Simulation summary

With r2SCAN meta-GGA, we obtain for tetragonal La₂AgO₄ (space group I4/mmm) a formation energy per atom of -2.73 eV/atom.

With r2SCAN+rVV10, we obtain for monoclinic LaPS₄ (space group P2₁/m) a formation energy per atom of -1.26 eV/atom.

With r2SCAN meta-GGA, we obtain for monoclinic GdSb₃O₉ (space group P2₁/m) a formation energy per atom of -1.97 eV/atom.

With r2SCAN+rVV10, we obtain for monoclinic C₁₂H₁₄N₂O₄S (space group Pc) a formation energy per atom of -0.31 eV/atom.

With r2SCAN meta-GGA, we obtain for tetragonal Be₂H₂Se (space group I4̄2d) a formation energy per atom of -0.35 eV/atom.

With MACE-MPA-0 (machine-learned potential), we obtain for tetragonal K₂AuBr₄ (space group P4/mmm) a formation energy per atom of -1.24 eV/atom.

Calculations on Be2ZnSe3 (space group Cc) with OFR2 yield a formation energy per atom of -0.82 eV/atom.

Calculations on Th2CoB10 (space group Pbam) with r2SCAN meta-GGA yield a formation energy per atom of -0.65 eV/atom.

With r2SCAN meta-GGA, we obtain for rhombohedral CaNi₉Al₉ (space group R3m) a formation energy per atom of -0.60 eV/atom.

With r2SCAN meta-GGA, we obtain for matsubaraite (Sr₄Ti₅Si₄O₂₂) (space group C2/m) a formation energy per atom of -3.31 eV/atom.

With r2SCAN meta-GGA, we obtain for triclinic Mg₃NbO₅ (space group P1) a formation energy per atom of -2.90 eV/atom.

Calculations on trigonal Cd₇BeS₆Se₂ (space group P3m1) with HSE06 hybrid DFT yield a formation energy per atom of -0.74 eV/atom.

With SCAN, we obtain for zircon-type TbVO₄ a formation energy per atom of -3.33 eV/atom.

Calculations on CaFe2Ge2 (space group C2/m) with r2SCAN meta-GGA yield a formation energy per atom of -0.31 eV/atom.

Calculations on SrSc2Te4 (space group Pnma) with r2SCANh yield a formation energy per atom of -1.67 eV/atom.

Calculations on Hf2Ti2N3 (space group C2/m) with DFT (PBEsol) yield a formation energy per atom of -1.74 eV/atom.

Calculations on tetragonal Hf₄RhAu (space group P4/mmm) with r2SCAN meta-GGA yield a formation energy per atom of -0.55 eV/atom.

With r2SCAN meta-GGA, we obtain for hexagonal Pd₂ZrGa (space group P6₃/mmc) a formation energy per atom of -0.78 eV/atom.

With DFT-LDA, we obtain for triclinic C₁₇H₁₅PO₄ (space group P1) (remark: doubtful: it includes the strain energy of another functional's geometry) a formation energy per atom of -0.30 eV/atom.

With r2SCAN meta-GGA, we obtain for monoclinic Ni₇Fe₁₀O₂₄ (space group C2/m) a formation energy per atom of -1.46 eV/atom.

Calculations on triclinic Ca₁₃Pd₂ (space group P1̄) with r2SCAN meta-GGA yield a formation energy per atom of -0.21 eV/atom.

With r2SCAN meta-GGA, we obtain for rhombohedral HfTi₂N₂ (space group R3̄m) a formation energy per atom of -1.61 eV/atom.

Calculations on Tl4CePu3Se8 (space group R-3m) with r2SCAN+rVV10 yield a formation energy per atom of -1.44 eV/atom.

Calculations on cubic TiTaVIr (space group F4̄3m) with r2SCAN meta-GGA yield a formation energy per atom of -0.56 eV/atom.